DFT results

[r²SCAN] Ca3Fe2B4C4AsP [Aea2]: calculated density = 3.72 g/cm3, formation energy with respect to competing phases = 46 meV atom⁻¹, cohesive energy (E_coh) = 5.66 eV per atom, density of states at the Fermi energy = 0.04 per eV per atom
[r2SCAN with HSE06 band edges] Al1 Ge1 S3 Tl1 [P2_1/m], S_Ge center: (0/-1) acceptor level above the valence band = 0.01 eV, (0/-1) acceptor level below the conduction band = 1.10 eV, (-1/-2) double acceptor level above the valence band = 0.05 eV, (-1/-2) double acceptor level below the conduction band = 1.06 eV
[LAK] Mn1 Sb1 Ti1 [P4/nmm]: N(E) within ~0.2 eV of E_F = 0.413 states/eV per atom
[r²SCAN] (110)-oriented half-Heusler MgPdSb surface, MgPdSb-terminated, with MgPdSb beneath: direction-averaged surface stress (tensile positive) = 0.5 N/m
[HLE17] S4 Sb6 Se2 Te3 [Cm] (remark: doubtful): reciprocal of the direction-averaged inverse hole effective mass = 0.483 mₑ
[r²SCAN] Sc2FeRh4AlB2 [Pmc21]: average volume per atom = 13 A^3/atom
[r2SCAN with HSE06 band edges] Sr2Zr3O8 [C2/m], Zr on Sr's site (remark: further charges may be stable): no-phonon line energy for hole trapping by the defect in charge state +1 = 4.54 eV, structural relaxation energy after a defect of charge +1 captures a hole = 1.02 eV, mean energy of the phonons coupled to hole capture by a centre of charge +1 = 63 meV, lower limit of the Huang-Rhys parameter for hole capture at q = +1 = 16.1, classical barrier height E_b for nonradiative h⁺ capture at q = +1 = 3.06 eV, peak photon energy emitted if hole capture by the +1 charge state is radiative = 3.53 eV
[r²SCAN] As2 Pd2 Sr1 [I4/mmm]: interband part of Im ε(ω) at a photon energy of 0.5 eV = 76, interband part of Im ε(ω) at a photon energy of 0.75 eV = 25, interband part of Im ε(ω) at a photon energy of 1 eV = 15, interband part of Im ε(ω) at a photon energy of 1.25 eV = 12, interband part of Im ε(ω) at a photon energy of 1.5 eV = 9.6, interband part of Im ε(ω) at a photon energy of 2 eV = 7.5
[PBEsol] In1 Sc2 Se1 [R3m]: lowest zone-center optical phonon frequency (negative if imaginary) = 81.91 cm-1, phonon-limited basal-plane resistivity at room temperature = 46.23 μΩ-cm, phonon-limited resistivity along the c axis at room temperature = 55.15 μΩ-cm, e-ph coupling constant = 0.439, mean free path l_e of conduction electrons at room temperature = 4.867 nm
[PET-OMAD-S (machine-learned potential)] Sn1 Te4 Y2 [P1], Cm ordering: total-energy difference E − E(ordered C2/m) = -0.960 meV atom⁻¹
[r2SCAN+U] Mn2 O7 Sr2 Y1 [P2_1/m]: transport spin polarisation = 100 %
[r²SCAN] Co1 Ge2 Mg2 Ni1 [Ibam]: ρ × λ (worst axis) = 17.9 ×10⁻¹⁶ Ω m²
[r²SCAN] Cu2 Li2 Np1 S4 [C2/m]: net magnetic moment μ = 0.0 μB/atom
[r²SCAN] orthorhombic lithium titanyl phosphate, T/K = 300: wavenumber below which vibrational modes carry 50% of the heat current = 87 cm-1, wavenumber below which vibrational modes carry 90% of the heat current = 413 cm-1
[r2SCAN+rVV10] As4 In2 Mg1 Sn1 [I-42m]: r2SCAN phonon thermal conductivity in the a direction at room temperature from Boltzmann transport theory = 12.66 W/mK, lattice thermal conductivity along the b axis at room temperature (BTE, r2SCAN) = 12.66 W/mK, lattice contribution to the c-axis thermal conductivity at room temperature from Boltzmann transport theory at the r2SCAN level = 12.52 W/mK, thermal-conductivity-weighted median phonon mean free path at room temperature from r2SCAN BTE calculations = 275.3 nm, isotopically pure average lattice thermal conductivity at room temperature (r2SCAN, BTE) = 12.71 W/mK, four-phonon scattering rate of heat-carrying phonons normalized to their total rate at room temperature (Boltzmann equation, r2SCAN functional) = 13.8 %
[r2SCAN+rVV10] amorphous Si60B40 oxide (remark: a learned potential made the glass): mass density (ρ) = 2.104 g/cm3, Young's modulus = 44.176 GPa, average cation coordination = 3.595, bond length averaged over all bonds = 1.536 Å, formation energy per atom = -2.801 eV per atom
[r2SCAN with spin–orbit coupling] monoclinic silver(II) oxide (remark: The undoped crystal's own electrons and holes change the coefficient by 10 μV/K or more up to 10¹⁹ per cm³ at 300 K, up to 10²⁰ at 600 K and up to 10²¹ at 900 K, and the second set's often at heavier doping and lower temperature too. Those values, of which some even have their sign reversed, hang on the gap, and on giving electrons and holes the same relaxation time. r2SCAN usually makes a gap too narrow. HSE06 gives these bands a gap of 0.84 eV): intrinsic conductivity normalised by the relaxation time τ at room temperature = 0.28 ×10¹⁸ per Ω m s, intrinsic conductivity normalised by the relaxation time τ at 600 K = 3.8 ×10¹⁸ per Ω m s, intrinsic conductivity normalised by the relaxation time τ at 900 K = 11 ×10¹⁸ per Ω m s
[r2SCAN+rVV10] Br2 Ca1 Hg1 [R-3m]: mean Bader charge on calcium atoms = 1.55 e, mean Bader charge on mercury atoms = 0.01 e, mean Bader charge on bromine atoms = -0.78 e
[r2SCAN+U] Fr2MnV2O6Br2 [Cmm2]: E_above_hull = 13 meV atom⁻¹, calculated density = 4.74 g/cm3, energy of formation including the spin-orbit interaction = -2.203 eV per atom
[r2SCAN+rVV10 and r2SCAN] S1 Se1 Sr2 [R-3m]: dimensionless Fröhlich coupling strength for electrons = 1.73, polaron binding energy E_pol (electron) = 54 meV, electron polaron effective mass = 0.58 mₑ, hole Fröhlich parameter α_h = 2.20, hole polaron binding energy = 70 meV, hole polaron effective mass = 1.2 mₑ
[r²SCAN] Cu1 Gd1 Ru1 [Imma]: hyperbolic bandwidth = 0.00 eV, average imaginary part of the interband relative permittivity (800–2500 nm) = 39
[r²SCAN] Hf1 Ni1 Si2 Ta1 [C2/m]: principal EFG component V_zz at the Hf site = -9.35 ×10²¹ V/m², EFG asymmetry parameter η at the Hf site = 0.12, magnitude of the Hf quadrupole coupling constant = 762 MHz, frequency of the uppermost Hf NQR line = 163 MHz, principal EFG component V_zz at the Ta site = 12.4 ×10²¹ V/m², EFG asymmetry parameter η at the Ta site = 0.78
[r²SCAN] Fe4N (tetrairon nitride) [P6_3/mmc]: highest magnetic moment on any atom = 3.12 Bohr magnetons, magnetization = 2.36 T, magnitude of the spin polarisation of the Fermi-level density of states = 50 %, energy change from FM to the most stable non-FM ordering = 29 meV per magnetic atom [measured: Fe4N (E2_1 cubic, Pm-3m): ordered moment = 2.01 μB (for Fe, 3c site); Fe4N (Pm-3m): saturation magnetisation = 1.74 T (298 K)]
[r2SCAN+rVV10] B12 H20 N2 [Fm-3]: principal EFG component V_zz at the N site = 0.00 ×10²¹ V/m², principal EFG component V_zz at the B site = -0.81 ×10²¹ V/m², EFG asymmetry parameter η at the B site = 0.12, magnitude of the B quadrupole coupling constant = 0.793 MHz, frequency of the uppermost B NQR line = 0.397 MHz